{"compound": "Cs2CdSnTe4", "space_group": "I-42m", "method": "AMSET (r2SCAN's bands fitted to HSE06's, with spin-orbit coupling)", "ratio of POP to total scattering rate for electrons in the pristine crystal at T = 300 K [%]": 98, "thermoelectric power factor (PF) anisotropy ratio, best/worst axis, with electron doping optimised for the best axis (AMSET, T = 300 K)": 1.4, "maximum n-type power factor along the best axis at 300 K (AMSET) [μW/(cm K²)]": 6.3, "σ (AMSET, ne = 10¹⁹ cm⁻³, T = 300 K) [S/cm]": 140, "electron mobility at n = 10¹⁹ cm⁻³ and 300 K (AMSET) [cm2/V·s]": 87}